Formula; Symmetry; Method; Remark; Result
NaSrPd4Si4; #123; revTPSS; -; total spin moment 0.00 μB/formula unit
Al3BN4; #31; r²SCAN; -; magnetic moment 0.00 μB/formula unit
FeOsIrGe; #216; r²SCAN; -; magnetic moment 4.43 μB/formula unit
InBS3; #155; r2SCAN+rVV10; -; magnetic moment 0.00 μB per formula unit
BaSrNiWO6; #216; PBEsol+U; other calculations of this phase find no net moment; net magnetic moment 2.0 μB/formula unit
anti-Ruddlesden-Popper Ca4Sb2O; -; r²SCAN; -; total spin moment 0.00 μB/formula unit
VMoO5; P4/n; HSE06; other calculations of this phase find no net moment; total magnetic moment per formula unit 1.00 μB
CsTaB6O12; #167; r2SCAN+rVV10; -; magnetic moment 0.00 μB per formula unit
HoCu2Ge2; #139; r2SCAN+rVV10; 4f moments left out; net moment per formula unit 0.00 μB
MnPt5; #65; LDA; -; net moment per formula unit 4.43 μB
Cs2TeF6; #225; r²SCAN; -; net magnetic moment 0.00 μB/formula unit
CaThNb2O8; #5; r²SCAN; -; total magnetic moment 0.00 μB/formula unit